Calculated properties

Formula	Symmetry	System	Theory	Remark	Result	measured
cobalt arsenic sulfide (CoAsS)	P213, no. 198	-	r²SCAN	-	mean on site force constant (Co) 255 N/m; mean on site force constant (As) 224 N/m; mean on site force constant (S) 211 N/m	-
Sr2CrWO6	P21/c	-	r2SCAN+U	-	nearest neighbours (W–O) 1.92 Å; nearest neighbours (Cr–O) 1.95 Å; nearest neighbours (Sr–O) 2.58 Å	-
CdAgCsO2	C2/m, no. 12	-	r2SCAN+rVV10	-	mean electron mass 0.42 electron masses	-
Ta3NbMo2	I4/mmm	-0.5% biaxial strain in the (001) plane	r²SCAN	-	lattice constant a 4.565 Å; lattice constant c 19.60 Å; density 13.46 g/cm³; mean distance to the nearest neighbour 2.795 Å; shortest distance from Nb to its first shell of neighbours 2.815 Å; longest distance from Nb to its first shell of neighbours 2.821 Å	-
SrCaVO3	P2/m	1 + 1 superlattice	r²SCAN	not the ground state	energy of formation -2.71 eV per atom	-
Li8GeO6	P63cm, no. 185	-	r²SCAN	-	static permittivity 7.2	-
In2GaAlAs4	R3m	-	PET-OMAD-S+D3(BJ) (machine-learned potential)	-	mean lattice thermal conductivity at 300 K 12.64 W/(m K); lattice thermal conductivity across the c axis at 300 K 14.24 W/(m K); mean lattice thermal conductivity at 300 K with a single isotope of each element 12.68 W/(m K)	-
Ti5MoPd4	P4/mmm	-	r²SCAN	-	volume 15.7 Å³ per atom	-
Zn11Pr3	Immm, no. 71	-	r²SCAN	-	elastic constant (C11) 151 GPa; elastic constant (C12) 57.9 GPa; elastic constant (C13) 28.9 GPa; elastic constant (C22) 110 GPa; elastic constant (C23) 61.8 GPa; elastic constant (C33) 128 GPa	-
osarsite (OsAsS)	-	-	HSE06	-	energy of formation -0.49 eV per atom	-
Zn2Ni6CN	P4/mmm, no. 123	-	r²SCAN	-	energy of formation -0.11 eV per atom	-
potassium tetraborate (K2B4O7)	P-1, no. 2	-	BLYP	-	energy of formation -2.49 eV per atom	K2B4O7 (phase not stated): formation enthalpy = -796.9 kcal/mol (polycrystal, 298 K, solution calorimetry)
Sr3As4(010) covered by La2TiO5(100), coincidence cell 2	-	-	r2SCAN+rVV10 with HSE06 band edges	-	valence offset (film less substrate) -3.07 eV; conduction offset (film less substrate) 0.896 eV	-
Ta9Co2S6	P-62m, no. 189	-	r²SCAN	-	mean interband ε2 from 800 to 2500 nm 22	-
TlPd2Se3	P-3m1, no. 164	Co_Pd (6-fold site), 1 in 12	N12	-	substitution energy 0.00 eV	-
TiNaRb2OF5	I4mm, no. 107	-	r²SCAN	-	quadrupole coupling size (Na) 1.23 MHz; highest NQR line (Na) 0.617 MHz; field gradient Vzz (Ti) -7.05 ×10²¹ V/m²; field gradient's asymmetry (Ti) 0.00; quadrupole coupling size (Ti) 42.1 MHz; highest NQR line (Ti) 9.02 MHz	-
Ta3TiSc4N8	R-3m, no. 166	-	r²SCAN	-	nearest neighbours (Ti–N) 2.17 Å; nearest neighbours (Ta–N) 2.18 Å; nearest neighbours (Sc–N) 2.22 Å	-
rutile SnO2	P42/mnm	F on O's site next to N on O's site	HSE06	-	net spin moment (charge +1) 1 μB; net spin moment (charge 0) 0 μB	-
GST-225 (Ge2Sb2Te5)	P-3m1, no. 164	-	r2SCAN+rVV10	-	exfoliation energy 20.2 meV/Å²; exfoliation energy 35 meV/atom; layer ionisation energy 4.92 eV	-
KH3F4	R-3c, no. 167	-	r²SCAN	-	quadrupole coupling size (H) 0.174 MHz; highest NQR line (H) 0.131 MHz	-
Ag(111) on top of cubic CdS(111)A, coincidence cell 3	-	-	r2SCAN+rVV10 with HSE06 band edges	this method failed a lab check: a barrier's change between two metals on one substrate	electron barrier 0.639 eV; hole barrier 1.47 eV	Ag on CdS: Schottky barrier for electrons = 0.56 eV (300 K, n-type; average where reported values spread)
Be2PH	R-3m, no. 166	-	HSE06	-	net moment 0.00 μB per atom	-
BaB4O6F2	P21/c, no. 14	-	r²SCAN	-	elastic constant (C44) 12.1 GPa; elastic constant (C55) 72.6 GPa; elastic constant (C66) 10.0 GPa; elastic constant (C15) 13.0 GPa; elastic constant (C25) 2.9 GPa; elastic constant (C35) 23.9 GPa	-
Mg7NiO8	P4/mmm	(100) surface, ending in Mg4O4 over Mg3NiO4, from the bulk band edges	HSE06	-	surface electron affinity 0.35 eV	-
GaZnPS	R3m, no. 160	-	r²SCAN	-	lattice thermal conductivity along a at 300 K by the Boltzmann equation in r2SCAN 30.35 W/(m K); lattice thermal conductivity along b at 300 K by the Boltzmann equation in r2SCAN 30.35 W/(m K); lattice thermal conductivity along c at 300 K by the Boltzmann equation in r2SCAN 33.02 W/(m K); free path beyond which half of the heat is carried at 300 K by the Boltzmann equation in r2SCAN 415.2 nm; mean lattice thermal conductivity with one isotope of each element at 300 K by the Boltzmann equation in r2SCAN 32.67 W/(m K); share of the heat-carrying phonons' scattering that is by four-phonon collisions at 300 K by the Boltzmann equation in r2SCAN 10.0 %	-
silver hexafluoroantimonate(V) (AgSbF6)	Fm-3m, no. 225	-	r²SCAN	-	field gradient Vzz (Ag) 0.00 ×10²¹ V/m²; field gradient Vzz (Sb) 0.00 ×10²¹ V/m²; field gradient Vzz (F) 17.2 ×10²¹ V/m²; field gradient's asymmetry (F) 0.00	-
Zn4Cd2MgS7	Cm, no. 8	v_S (q = 0) (site 3 of 7), 28-atom cell, from the pure elements	r²SCAN	-	defect formation energy 3.15 eV	-
Sn4Ga3ZnBa2	P-4m2, no. 115	-	r²SCAN	-	mean interband ε2 from 800 to 2500 nm 23	-
NiCu3PdSc	R3m, no. 160	+0.5% biaxial strain in the (0001) plane	PBEsol+DMFT	-	largest lasting moment of a d shell in the paramagnet 0.061 μB; largest instantaneous moment of a d shell 0.974 μB; mass enhancement of the quasiparticles 1.128	-
C10H16Cu3N10Zn	P-1, no. 2	-	r2SCAN+rVV10	-	elastic constant (C24) 2.1 GPa; elastic constant (C25) 0.0 GPa; elastic constant (C26) 1.1 GPa; elastic constant (C34) 2.4 GPa; elastic constant (C35) 3.5 GPa; elastic constant (C36) -2.1 GPa	-
GaFe5Zn5GeS16	P1, no. 1	-	r²SCAN	-	shear modulus 23 GPa; Young's modulus 57 GPa	-
Os(10-10) on a Nb2C(100) substrate	-	-	r2SCAN+rVV10	-	work of separation 4.51 J/m²; shortest distance across 2.22 Å; contact potential 1.76 eV	-